Computed values

r2SCAN gives Ba4ZnO [Cmcm] a unit cell volume (Z = 4) of 1075 Å³.
r2SCAN+rVV10+SOC gives C10Br8N2 [P21/c, monoclinic] a unit cell volume of 814.3 Å³ and a number of formula units Z of 2.
PBEsol predicts that NiAs-type TiTe [P63/mmc] has a unit cell volume of 81.17 Å³ and a number of atoms in the cell of 4.
r2SCAN predicts that SrScO2 [R-3m, rhombohedral] has a unit cell volume (hexagonal axes, Z = 3) of 161.2 Å³ and a volume per atom of 13.43 Å³.
r2SCAN gives Mg2PtAl [P63/mmc, hexagonal] a volume of the conventional unit cell of 141.6 Å³ and a number of formula units Z of 2.
PET-OMat-S (machine-learned potential) predicts that CdZnSe2 [P-4m2, tetragonal] has a volume of the unit cell (4 atoms) of 106.5 Å³.
LAK gives BaZnPF [P4/nmm, tetragonal] a cell volume (8 atoms) of 167.6 Å³.
PBE0 predicts that InAsO3 [R3m] has a unit cell volume (hexagonal axes) of 233.7 Å³ and a number of formula units Z of 3.
r2SCAN gives LuPdZn2 [F-43m] a volume of the conventional unit cell (Z = 4) of 272.2 Å³ and a volume per atom of 17.01 Å³.
r2SCAN+rVV10 predicts that HBr3 [P21] has a unit cell volume of 212.5 Å³ and a number of atoms in the cell of 8.
r2SCAN+rVV10 gives Cs10LiBiCu4Nb4Te20 [C2] a volume of the conventional unit cell of 3046 Å³, a number of formula units Z of 2 and a volume per atom of 38.07 Å³.
PET-MAD-S 1.6 (machine-learned potential) gives HfAl2Ta6C6 [Immm, orthorhombic] a volume of the unit cell of 384.8 Å³ and a number of atoms in the cell of 30.